DFT results

At the DFT-r2SCAN level, tetragonal Ca4Pt [I41/amd] (remark: metallic, and in good metals electrons carry most of the heat) shows a B/G of 1.81, a longitudinal sound velocity of 3.81 km/s, a shear-wave speed cs of 2.15 km/s, a Debye sound velocity vD of 2.39 km/s, a Debye temperature of 218 K and a minimum lattice thermal conductivity of 0.42 W/mK. According to DFT-r2SCAN, rhombohedral Ag2ScZn9 [R-3m] (remark: metallic, and in good metals electrons carry most of the heat) has a B/G of 2.06, a longitudinal sound velocity of 4.54 km/s, a shear-wave speed cs of 2.47 km/s, a Debye sound velocity vD of 2.75 km/s, a Debye temperature of 330 K and a minimum lattice thermal conductivity of 0.86 W/mK. According to r2SCAN+U, triclinic MgMnO12V5 [P1] has a B/G of 2.18, a longitudinal sound velocity of 6.22 km/s, a shear-wave speed cs of 3.32 km/s, a Debye sound velocity vD of 3.71 km/s, a Debye temperature of 478 K and a minimum lattice thermal conductivity of 1.3 W/mK. At the DFT-r2SCAN level, Y2MnRh4Ge3 [P-4m2] (remark: metallic, and in good metals electrons carry most of the heat) shows a B/G of 3.47, a longitudinal sound velocity of 4.98 km/s, a shear-wave speed cs of 2.27 km/s, a Debye sound velocity vD of 2.56 km/s, a Debye temperature of 294 K and a minimum lattice thermal conductivity of 0.79 W/mK. According to DFT-r2SCAN, tetragonal Al3Fe4Nb [P4/mmm] (remark: metallic, and in good metals electrons carry most of the heat) has a B/G of 1.96, a longitudinal sound velocity of 5.94 km/s, a shear-wave speed cs of 3.28 km/s, a Debye sound velocity vD of 3.65 km/s, a Debye temperature of 463 K and a minimum lattice thermal conductivity of 1.3 W/mK. At the DFT-r2SCAN level, Y6FeSi2S14 [P3] shows a B/G of 2.43, a longitudinal sound velocity of 5.38 km/s, a shear-wave speed cs of 2.78 km/s, a Debye sound velocity vD of 3.11 km/s, a Debye temperature of 337 K and a minimum lattice thermal conductivity of 0.81 W/mK. According to DFT-r2SCAN, orthorhombic Al2Au3Ca2 [Cmcm] (remark: metallic, and in good metals electrons carry most of the heat) has a B/G of 3.57, a longitudinal sound velocity of 3.69 km/s, a shear-wave speed cs of 1.67 km/s, a Debye sound velocity vD of 1.88 km/s, a Debye temperature of 202 K and a minimum lattice thermal conductivity of 0.51 W/mK. According to DFT-r2SCAN, orthorhombic Ga6Mg2Sr [Immm] (remark: metallic, and in good metals electrons carry most of the heat) has a B/G of 1.50, a longitudinal sound velocity of 4.59 km/s, a shear-wave speed cs of 2.73 km/s, a Debye sound velocity vD of 3.02 km/s, a Debye temperature of 327 K and a minimum lattice thermal conductivity of 0.74 W/mK. At the DFT-r2SCAN level, MoFe2 Laves phase [P63/mmc] (remark: metallic, and in good metals electrons carry most of the heat) shows a B/G of 1.90, a longitudinal sound velocity of 6.26 km/s, a shear-wave speed cs of 3.48 km/s, a Debye sound velocity vD of 3.88 km/s, a Debye temperature of 490 K and a minimum lattice thermal conductivity of 1.3 W/mK. According to r2SCAN+rVV10, trigonal CF2Sc2 [P-3m1] has a B/G of 1.39, a longitudinal sound velocity of 6.75 km/s, a shear-wave speed cs of 4.09 km/s, a Debye sound velocity vD of 4.52 km/s, a Debye temperature of 585 K and a minimum lattice thermal conductivity of 1.6 W/mK. At the DFT-r2SCAN level, Ni3Pt2 [Pm] (remark: metallic, and in good metals electrons carry most of the heat) shows a B/G of 2.39, a longitudinal sound velocity of 4.78 km/s, a shear-wave speed cs of 2.48 km/s, a Debye sound velocity vD of 2.77 km/s, a Debye temperature of 353 K and a minimum lattice thermal conductivity of 0.99 W/mK. At the DFT-r2SCAN level, triclinic Fe13Si2 [P-1] (remark: metallic, and in good metals electrons carry most of the heat) shows a B/G of 2.29, a longitudinal sound velocity of 6.00 km/s, a shear-wave speed cs of 3.15 km/s, a Debye sound velocity vD of 3.53 km/s, a Debye temperature of 465 K and a minimum lattice thermal conductivity of 1.3 W/mK. According to DFT-r2SCAN, ScRu2Ge [P4/mmm] (remark: metallic, and in good metals electrons carry most of the heat) has a B/G of 2.28, a longitudinal sound velocity of 5.89 km/s, a shear-wave speed cs of 3.10 km/s, a Debye sound velocity vD of 3.47 km/s, a Debye temperature of 423 K and a minimum lattice thermal conductivity of 1.1 W/mK. According to DFT-r2SCAN, orthorhombic LaN3Rh [Cmmm] (remark: metallic, and in good metals electrons carry most of the heat) has a B/G of 2.20, a longitudinal sound velocity of 5.24 km/s, a shear-wave speed cs of 2.79 km/s, a Debye sound velocity vD of 3.12 km/s, a Debye temperature of 385 K and a minimum lattice thermal conductivity of 1.0 W/mK. According to DFT-r2SCAN, hexagonal AlC2GeZr4 [P-6m2] (remark: metallic, and in good metals electrons carry most of the heat) has a B/G of 1.45, a longitudinal sound velocity of 6.72 km/s, a shear-wave speed cs of 4.03 km/s, a Debye sound velocity vD of 4.45 km/s, a Debye temperature of 516 K and a minimum lattice thermal conductivity of 1.2 W/mK. At the DFT-r2SCAN level, tetragonal FePtRh2 [P4/mmm] (remark: metallic, and in good metals electrons carry most of the heat) shows a B/G of 1.96, a longitudinal sound velocity of 5.52 km/s, a shear-wave speed cs of 3.04 km/s, a Debye sound velocity vD of 3.39 km/s, a Debye temperature of 420 K and a minimum lattice thermal conductivity of 1.1 W/mK. At the DFT-r2SCAN level, SrZnZr2N4 [Cmcm] shows a B/G of 1.64, a longitudinal sound velocity of 7.02 km/s, a shear-wave speed cs of 4.07 km/s, a Debye sound velocity vD of 4.52 km/s, a Debye temperature of 568 K and a minimum lattice thermal conductivity of 1.5 W/mK. According to DFT-r2SCAN, Ca2FeRhSn4 [Amm2] (remark: metallic, and in good metals electrons carry most of the heat) has a B/G of 1.97, a longitudinal sound velocity of 4.07 km/s, a shear-wave speed cs of 2.24 km/s, a Debye sound velocity vD of 2.50 km/s, a Debye temperature of 264 K and a minimum lattice thermal conductivity of 0.60 W/mK. At the DFT-r2SCAN level, hexagonal BaGeZn [P63/mmc] (remark: metallic, and in good metals electrons carry most of the heat) shows a B/G of 1.40, a longitudinal sound velocity of 4.00 km/s, a shear-wave speed cs of 2.42 km/s, a Debye sound velocity vD of 2.68 km/s, a Debye temperature of 264 K and a minimum lattice thermal conductivity of 0.54 W/mK. At the DFT-r2SCAN level, orthorhombic PSc2Zr [Cmcm] (remark: metallic, and in good metals electrons carry most of the heat) shows a B/G of 1.52, a longitudinal sound velocity of 6.39 km/s, a shear-wave speed cs of 3.78 km/s, a Debye sound velocity vD of 4.19 km/s, a Debye temperature of 459 K and a minimum lattice thermal conductivity of 1.1 W/mK. At the r2SCAN+rVV10 level, C2H2ClN3 [Pca21] shows a B/G of 1.79, a longitudinal sound velocity of 3.96 km/s, a shear-wave speed cs of 2.24 km/s, a Debye sound velocity vD of 2.49 km/s, a Debye temperature of 327 K and a minimum lattice thermal conductivity of 0.91 W/mK. According to DFT-r2SCAN, tetragonal Ge2PtRhSr [P4/nmm] (remark: metallic, and in good metals electrons carry most of the heat) has a B/G of 2.37, a longitudinal sound velocity of 4.40 km/s, a shear-wave speed cs of 2.29 km/s, a Debye sound velocity vD of 2.56 km/s, a Debye temperature of 285 K and a minimum lattice thermal conductivity of 0.70 W/mK. According to DFT-r2SCAN, Y12ZrIn3 [P4/mmm] (remark: metallic, and in good metals electrons carry most of the heat) has a B/G of 1.66, a longitudinal sound velocity of 4.04 km/s, a shear-wave speed cs of 2.34 km/s, a Debye sound velocity vD of 2.59 km/s, a Debye temperature of 250 K and a minimum lattice thermal conductivity of 0.51 W/mK. At the r2SCAN+rVV10 level, triclinic C2H5KN3O4PS [P-1] shows a B/G of 2.21, a longitudinal sound velocity of 3.99 km/s, a shear-wave speed cs of 2.12 km/s, a Debye sound velocity vD of 2.37 km/s, a Debye temperature of 309 K and a minimum lattice thermal conductivity of 0.88 W/mK. According to DFT-r2SCAN, orthorhombic IrLuSi [Pnma] (remark: metallic, and in good metals electrons carry most of the heat) has a B/G of 1.82, a longitudinal sound velocity of 4.76 km/s, a shear-wave speed cs of 2.68 km/s, a Debye sound velocity vD of 2.98 km/s, a Debye temperature of 345 K and a minimum lattice thermal conductivity of 0.85 W/mK. At the DFT-r2SCAN level, orthorhombic AuCaNSr [Cmcm] shows a B/G of 1.74, a longitudinal sound velocity of 3.95 km/s, a shear-wave speed cs of 2.25 km/s, a Debye sound velocity vD of 2.50 km/s, a Debye temperature of 267 K and a minimum lattice thermal conductivity of 0.60 W/mK. At the DFT-r2SCAN level, MnGa2AlS6 [C2/c] shows a B/G of 2.04, a longitudinal sound velocity of 6.09 km/s, a shear-wave speed cs of 3.32 km/s, a Debye sound velocity vD of 3.70 km/s, a Debye temperature of 412 K and a minimum lattice thermal conductivity of 0.99 W/mK. According to r2SCAN+rVV10, orthorhombic AgLa5Te4 [Immm] (remark: metallic, and in good metals electrons carry most of the heat) has a B/G of 2.27, a longitudinal sound velocity of 3.74 km/s, a shear-wave speed cs of 1.97 km/s, a Debye sound velocity vD of 2.20 km/s, a Debye temperature of 204 K and a minimum lattice thermal conductivity of 0.41 W/mK. According to DFT-r2SCAN, tetragonal AgMg8Sc2 [P4/mmm] (remark: metallic, and in good metals electrons carry most of the heat) has a B/G of 1.78, a longitudinal sound velocity of 5.58 km/s, a shear-wave speed cs of 3.16 km/s, a Debye sound velocity vD of 3.52 km/s, a Debye temperature of 370 K and a minimum lattice thermal conductivity of 0.83 W/mK. According to DFT-r2SCAN, BaZn2V2O8 [P-3] has a B/G of 3.60, a longitudinal sound velocity of 5.11 km/s, a shear-wave speed cs of 2.30 km/s, a Debye sound velocity vD of 2.60 km/s, a Debye temperature of 302 K and a minimum lattice thermal conductivity of 0.83 W/mK. At the DFT-r2SCAN level, Y2PtCu [Pmc21] (remark: metallic, and in good metals electrons carry most of the heat) shows a B/G of 3.03, a longitudinal sound velocity of 3.99 km/s, a shear-wave speed cs of 1.91 km/s, a Debye sound velocity vD of 2.15 km/s, a Debye temperature of 229 K and a minimum lattice thermal conductivity of 0.56 W/mK. At the DFT-r2SCAN level, monoclinic Ba2Cu5LaS6 [C2/m] shows a B/G of 1.88, a longitudinal sound velocity of 4.32 km/s, a shear-wave speed cs of 2.41 km/s, a Debye sound velocity vD of 2.69 km/s, a Debye temperature of 291 K and a minimum lattice thermal conductivity of 0.67 W/mK.